Rh2CaP2 (space group P-3m1, #164); r2SCAN; mean Bader atomic volume of calcium: 13.1 Å3; mean Bader atomic volume of rhodium: 18.4 Å3; mean Bader atomic volume of phosphorus: 19.0 Å3